Calculations on Ca6Pd2O (P2_1/c, #14) with DFT-r2SCAN yield a worst-axis ρ0λ of 55.1 ×10⁻¹⁶ Ω m².

With DFT-r2SCAN, we obtain for LiBaPd2Ge2 (P-3m1, #164) a worst-axis ρ0λ of 30.7 ×10⁻¹⁶ Ω m².

Calculations on AgAuTe2 (P4/mmm) with DFT-r2SCAN yield a worst-axis ρ0λ of 9.35 ×10⁻¹⁶ Ω m².

With r2SCAN+U, we obtain for Ag4FeF8 (C2/m, #12) a worst-axis ρ0λ of 126 ×10⁻¹⁶ Ω m² and a transport spin polarization Pt of 99 %.

With DFT-r2SCAN, we obtain for La3Ni2Sn7 (Cmmm, #65) a worst-axis ρ0λ of 48.4 ×10⁻¹⁶ Ω m².

With DFT-r2SCAN, we obtain for MgSn (Pmmn, #59) a worst-axis ρ0λ of 53.9 ×10⁻¹⁶ Ω m².

With DFT-r2SCAN, we obtain for Sc4RuBi (C2/c, #15) a worst-axis ρ0λ of 70.7 ×10⁻¹⁶ Ω m² and a transport spin polarization Pt of -34 %.

With DFT-r2SCAN, we obtain for TiRhSi (Pnma) a worst-axis ρ0λ of 22.0 ×10⁻¹⁶ Ω m².

With DFT-r2SCAN, we obtain for Sr2Ag6ZnIn (C2/m, #12) a worst-axis ρ0λ of 29.6 ×10⁻¹⁶ Ω m².

With DFT-r2SCAN, we obtain for CaPdCu4 (P-6m2, #187) a worst-axis ρ0λ of 13.9 ×10⁻¹⁶ Ω m².

Calculations on ErNiSi3 (Cmmm, #65) with DFT-r2SCAN yield a worst-axis ρ0λ of 47.3 ×10⁻¹⁶ Ω m².

Calculations on CaAuIn4 (Pmma, #51) with DFT-r2SCAN yield a worst-axis ρ0λ of 18.9 ×10⁻¹⁶ Ω m².